Calculated properties

[AK13] ilmenite MgTiO3, point defect Cu_Ti, 25% Cu substitution: theoretical max. energy gap near EF = 2.314 eV, theoretical energy of the lowest unoccupied state relative to the highest occupied state = 0.000 eV; vs lab value: undoped MgTiO3 (R-3): band gap = 3.7 eV (298 K)
[DFT (r2SCAN)] Ti3Co4Ge2Si2 (No. 71): average Bader charge of Ti = 1.43 e, average Bader charge of Co = -0.56 e, average Bader charge of Ge = -0.97 e, average Bader charge of Si = -0.06 e
[DFT (r2SCAN)] Sc3Mg2Zr (P4/mmm): abs. cross section per particle volume (small sphere in water, 400–700 nm) = 20 μm²/μm³, abs. cross section per particle volume (small sphere in water, 700–1350 nm) = 5.9 μm²/μm³
[DFT (r2SCAN)] NbCo2Ir (No. 123), 193Ir Mössbauer parameters: δ(Ir) relative to metallic Ir = 1.45 mm/s
[r2SCAN+SOC] KSnBrF2 (P21/m): valence-band spin splitting Δv = 0.00 meV, k-linear spin-splitting coefficient of the valence band = 0.00 eV Å, conduction-band spin splitting = 0.00 meV, spin-splitting coefficient α for conduction electrons = 0.00 eV Å
[DFT (r2SCAN)] MgGa12Al7 (No. 148): R at λ = 450 nm = 88 %, R at λ = 550 nm = 88 %, R at λ = 633 nm = 88 %, R at λ = 650 nm = 88 %
[PET-OMat-S (machine-learned potential)] Hf3Cu (No. 123): shear modulus (VRH average) = 55.82 GPa, Young's modulus (Voigt–Reuss–Hill average) = 144.2 GPa, elastic stiffness c11 = 187.2 GPa, elastic stiffness c12 = 71.32 GPa, elastic stiffness c13 = 88.63 GPa, elastic stiffness c33 = 164.7 GPa
[r2SCAN and r2SCAN+rVV10] TlScSe2 (R-3m): electronic dielectric constant = 8.95, ε0 − ε∞ = 16.8, refractive index (RI) = 2.99, double refraction = 0.177, reflectance R (hν < Eg) = 0.249, αe = 17.8 Å³ per formula unit